First-principles data

- tetragonal VLaO4 (I4_1/amd, No. 141), K_La defect: the study of a defect (r2SCAN, along one configuration coordinate) width of the defect's emission band at half its height, at 300 K 0.51 eV, defect's Huang-Rhys factor 9.0
- monoclinic Zn2CdSe3 (Cc, No. 9), Bi_Se defect: the study of a defect (r2SCAN+rVV10, along one configuration coordinate) width of the defect's emission band at half its height, at 300 K 0.30 eV, defect's Huang-Rhys factor 16.0
- Mg3HgS4 (P-43m), Li on Hg's site: the study of a defect (r2SCAN, along one configuration coordinate) width of the defect's emission band at half its height, at 300 K 0.51 eV, defect's Huang-Rhys factor 27.9